First-principles data

PtNi [R-3m, rhombohedral]
functional: DFT (PBEsol)
net moment: 1.01 μB/formula unit

ZnMn$_{3}$O$_{13}$P$_{3}$ [P2$_{1}$/m, monoclinic]
functional: r²SCAN+U
net moment: 4.0 μB/formula unit

CuAg$_{4}$Cl$_{8}$ [C2/m, monoclinic]
functional: r²SCAN+rVV10
net moment: 0.06 μB/formula unit

Ga$_{2}$NiAg$_{2}$Te$_{5}$ [C2, monoclinic]
functional: r²SCANh
net moment: 0.00 μB/formula unit

Ga$_{2}$Mn$_{2}$La [I4/mmm, tetragonal]
functional: DFT (r2SCAN)
remark: not the ground state
net moment: 7.44 μB/formula unit

Ta$_{5}$Ra$_{2}$O$_{9}$ [P4/mmm, tetragonal]
functional: DFT (r2SCAN)
net moment: 0.00 μB/formula unit

vanadium ferrite (Fe$_{2}$VO$_{4}$) [Cmmm, orthorhombic]
functional: r²SCAN+U
net moment: 1.00 μB/formula unit

Co$_{5}$AlTa$_{2}$ [C222, orthorhombic]
functional: DFT (PBEsol)
remark: another spin order may be lower
net moment: 1.66 μB/formula unit

HfOS [P4/nmm]
functional: DFT (r2SCAN)
net moment: 0.00 μB/formula unit

PbSn(BO3)2 [R-3]
functional: DFT (r2SCAN)
net moment: 0.00 μB/formula unit

TlUBr4 [C2/c]
functional: r²SCAN+U
net moment: 3.0 μB/formula unit

Cd$_{2}$GeS$_{4}$ [I-42m, tetragonal]
functional: DFT (r2SCAN)
net moment: 0.00 μB/formula unit

VGa$_{4}$O$_{8}$ [C2/m, monoclinic]
functional: r²SCAN+U
remark: the magnetic order is undecided
net moment: 1.00 μB/formula unit

P$_{2}$H$_{6}$SSe [P-1, triclinic]
functional: r²SCAN+rVV10
net moment: 0.00 μB/formula unit

P$_{2}$Cl$_{5}$IBr$_{2}$ [Cm, monoclinic]
functional: r²SCAN+D4
net moment: 0.00 μB/formula unit

ScBi2RuO6 [R3]
functional: DFT (r2SCAN)
remark: another spin order may be lower
net moment: 1.0 μB/formula unit